DFT results

Formula & Space group & Functional & Result \\
\hline
zinc telluride & Cmcm, orthorhombic & r2SCAN+rVV10 & unit cell volume 194.3 Å³; number of formula units Z 4 \\
CaCdC4N4S4 & C2 & HSEsol & volume of the conventional unit cell 539.0 Å³; number of formula units Z 2; volume per atom 19.25 Å³ \\
Gd2TiAlO6 & P4/mmm, no. 123 & GGA-PBEsol & conventional cell volume (Z = 1) 108.7 Å³; volume per atom 10.87 Å³ \\
KMn$_{2}$HTe$_{2}$ & Pmmn, orthorhombic & r2SCAN+rVV10 & volume of the conventional unit cell 328.9 Å³; number of formula units Z 2 \\